Simulation summary

RS-DDH predicts that Ag1 As1 Cd1 S4 [I-4, #82] has a calculated smallest direct gap of 2.923 eV. r2SCAN gives Hf8 Ni21 [P-1, #2] a n(Hf 5d) per atom summed over filled states of 3.2, an occupied Hf 5d band center relative to the Fermi level of -2.95 eV, a n(Ni 3d) per atom summed over filled states of 8.8 and an occupied Ni 3d band center relative to the Fermi level of -2.08 eV. HSE06 + SOC gives In0.8125Al0.1875P/In0.1875Al0.6875Ga0.125As on InP(001) a conduction band step from In0.8125Al0.1875P to In0.1875Al0.6875Ga0.125As of 0.259 eV, a valence band step from In0.1875Al0.6875Ga0.125As to In0.8125Al0.1875P of -0.232 eV, a calculated band gap of In0.8125Al0.1875P of 1.676 eV and a calculated band gap of In0.1875Al0.6875Ga0.125As of 1.703 eV. r2SCAN shifted to the HSE06 gap gives F12 Ru1 Tl2 Zn3 [R-3m, #166] a calculated energy difference ΔE (absorption onset minus band gap) of 0.04 eV, a direct optical absorption onset E_onset at 10 μm⁻¹ of 5.08 eV, an α_dir(589 nm) of 0.00 per μm and a maximum theoretical PV efficiency for a 0.5-micrometer-thick absorber (direct absorption only) of 1.6 %. r2SCAN gives Ba1 O6 Sn1 Te1 [P312, #149] a calculated bandgap of 3.52 eV. r2SCAN gives Ni1 P2 Zr1 [P4/nmm, #129] a bare intraband plasma frequency ħω_p of 3.91 eV, a smallest eigenvalue of the unscreened plasma frequency tensor of 2.25 eV, a ħω of the lowest plasmon of 20.18 eV, a −ε′/ε″ (633 nm) of 0.02, a total solar absorptance of an opaque surface of 40 % and a luminous transmittance of a 10 nm thick film of 21 %. r2SCAN predicts that Hf2 Ir3 Rh3 [Pmmm, #47] has a ΔEf of -0.82 eV atom⁻¹. r2SCAN + SOC gives free holes in Lu1 O8 Rb1 S2 [P2/c, #13] (remark: The holes are so heavy that they may hop rather than move in bands, which the calculation assumes) a thermoelectric power (TEP) at 600 K with doping of 1e+18 per cubic centimetre of 854 μV/K, a thermoelectric power (TEP) at 600 K with doping of 1e+19 per cubic centimetre of 656 μV/K, a thermoelectric power (TEP) at 600 K with doping of 1e+20 per cubic centimetre of 458 μV/K and a thermoelectric power (TEP) at 600 K with doping of 1e+21 per cubic centimetre of 260 μV/K.